When UScSe3 (Cmcm) is calculated with r2SCAN, the formation energy is -1.85 eV per atom.
We ran r2SCAN on SnPd6Nb (P4/mmm) and found that its formation energy is -0.45 eV per atom.
When ordered Si0.75Ge0.25S2 (I-42m) is calculated with HSE06+D3(BJ) (remark: doubtful: it includes the strain energy of another functional's geometry), the formation energy is -0.71 eV per atom.
We ran r2SCAN on Ag3Rh2Mg3 (P-62m) and found that its formation energy is -0.21 eV per atom.
When TlCdZr12C6Te4 (P3) is calculated with r2SCAN, the formation energy is -0.89 eV per atom.
When LaRhAgGa2 (P4/nmm) is calculated with r2SCAN, the formation energy is -0.65 eV per atom.
We ran r2SCAN on FeBa3Si2O8 (C2/m) and found that its formation energy is -2.95 eV per atom.
We ran r2SCAN on VAgO3 (R-3) and found that its formation energy is -1.83 eV per atom.
When Sn6CuPt3 (R-3m) is calculated with PET-OMat-S (machine-learned potential), the formation energy is -0.40 eV per atom.
We ran r2SCAN on anti-K2NiF4-type Ba4Sb2O and found that its formation energy is -1.79 eV per atom.
When CrMoAs4 (P-3m1) (2 + 2 superlattice) is calculated with PBEsol, the formation energy is -0.10 eV per atom.
We ran TM on In4Y (P21/m) (remark: doubtful: it includes the strain energy of another functional's geometry) and found that its formation energy is -0.36 eV per atom.
We ran rVV10 on Ga2MgS4 (Cmcm) (remark: doubtful: it includes the strain energy of another functional's geometry) and found that its formation energy is -0.80 eV per atom.
When Ba3SiS (Imma) is calculated with HSE06, the formation energy is -1.04 eV per atom.
We ran r2SCAN on InAg5La12 (Immm) and found that its formation energy is -0.20 eV per atom.
When PtPd2TcO6 (Cmmm) is calculated with r2SCAN+rVV10 (remark: doubtful: it includes the strain energy of another functional's geometry), the formation energy is -0.77 eV per atom.
When PbHfO4 (I-4m2) is calculated with r2SCAN, the formation energy is -2.38 eV per atom.
We ran HSE06 on U3O8 (P-31m) (remark: doubtful: it includes the strain energy of another functional's geometry) and found that its formation energy is -3.11 eV per atom. When U3O8 (Amm2) is measured, the formation enthalpy is -3.368 eV/atom (298 K, combustion calorimetry).
When VNb3Ta2C3 (P3m1) is calculated with PBEsol, the formation energy is -0.56 eV per atom.
We ran r2SCAN on Bi4Ta6Nb12O13 (P4/mmm) and found that its formation energy is -1.59 eV per atom.
We ran r2SCAN+U on VCeO3 (P21/m) and found that its formation energy is -3.22 eV per atom.
We ran r2SCAN on WLuMg2O6 (C2/m) and found that its formation energy is -2.79 eV per atom.
When NbOCl2 (C2/m) is calculated with r2SCAN+rVV10, the formation energy is -2.12 eV per atom. Experimentally, NbOCl2 (C2) has a formation enthalpy of -185 kcal/mol.
We ran r2SCAN+U on VTa2O6 (P-31m) and found that its formation energy is -2.94 eV per atom.